Ca2PdZn3Ge4 (space group P-4m2); r2SCAN; reflectance at 450 nm: 51 %; reflectance at 550 nm: 48 %; reflectance at 633 nm: 54 %; reflectance at 650 nm: 56 %
As47Se40Ge13 glass; r2SCAN+rVV10 (remark: a learned potential made the glass); harmonic lattice specific heat CV at 500 K: 0.321 kJ/(kg K); harmonic lattice specific heat CV at 600 K: 0.323 kJ/(kg K)